Calculated properties

| crystal | symmetry | functional | direct-transition absorption onset at α = 1 × 10⁴ cm⁻¹ [eV] | calculated onset energy in excess of the band gap Eg [eV] | direct-transition absorption onset at α = 10 × 10⁴ cm⁻¹ [eV] | 589 nm absorption coefficient due to k-conserving transitions [per μm] | ideal PCE at 0.5 μm absorber thickness (direct transitions only) [%] |
|---|---|---|---|---|---|---|---|
| monoclinic Rb₂CdP₂S₆ | P2₁/c, no. 14 | r²SCAN+rVV10 shifted to the HSE06 gap | 4.22 | 0.33 | 4.48 | 0.00 | 0.0 |